According to r2SCAN+rVV10, the cesium copper niobium telluride CsCu₂NbTe₄ (space group Pna2₁, no. 33) has an energy above hull of 0.0 meV/atom, a cohesive energy of 3.82 eV/atom, a density of 5.65 g/cm³ and a formation energy with spin-orbit coupling of -0.582 eV/atom.
At the r²SCAN level, the copper manganese titanium sulfide Cu₂MnTiS₄ (space group I-42m, no. 121) shows an energy above hull of 36 meV/atom, a cohesive energy of 4.39 eV/atom and a density of 3.86 g/cm³.
At the r²SCAN level, the nickel gallium americium sulfide NiGaAm₃S₇ (space group P6₃, no. 173) shows an energy above hull of 27 meV/atom, a cohesive energy of 4.42 eV/atom, a density of 6.98 g/cm³ and a formation energy with spin-orbit coupling of -1.529 eV/atom.
At the r²SCAN level, SrGaH4I (space group C2/m) shows an energy above hull of 40 meV/atom, a cohesive energy of 2.74 eV/atom, a density of 3.65 g/cm³ and a formation energy with spin-orbit coupling of -0.560 eV/atom.
At the r²SCAN level, the strontium terbium copper selenide SrTbCuSe₃ (space group Cmcm, no. 63) (remark: 4f levels left out) shows an energy above hull of 0.0 meV/atom and a density of 6.15 g/cm³.
At the r2SCAN+rVV10 level, C₄H₆CaN₆O₈P₂ (space group P2₁/c, no. 14) shows an energy above hull of 66 meV/atom, a cohesive energy of 5.10 eV/atom and a density of 2.03 g/cm³.
At the r2SCAN+rVV10 level, C₂H₇N₇O₃ (space group Fdd2, no. 43) shows an energy above hull of 459 meV/atom, a cohesive energy of 4.01 eV/atom and a density of 1.58 g/cm³.
At the r2SCAN+U level, the neodymium manganese oxide NdMnO₄ (space group I4₁/amd, no. 141) (remark: 4f levels left out) shows an energy above hull of 59 meV/atom, a density of 5.10 g/cm³ and a net moment without 4f moments of 0.00 μB per formula unit.